Computed values

Sc6Fe2Co (Immm)
functional: r²SCAN
total magnetic moment per formula unit: 3.38 μB

Lu2ZrF10 (Pmma)
functional: r²SCAN
total magnetic moment per formula unit: 0.00 μB

CsNiF3 (R-3m)
functional: r2SCAN+U
total magnetic moment per formula unit: 0.00 μB

Ba3SnN (P21/c)
functional: r2SCANh
total magnetic moment per formula unit: 0.00 μB

ZnSb (P63/mmc)
functional: r2SCAN+rVV10
total magnetic moment per formula unit: 0.00 μB

Pt4NiAg (P4/mmm)
functional: HSE03
total magnetic moment per formula unit: 2.14 μB

KAg2PbTe4 (I4mm)
functional: r²SCAN
total magnetic moment per formula unit: 0.00 μB

BaAgSF (P4/nmm)
functional: r2SCAN+rVV10
total magnetic moment per formula unit: 0.00 μB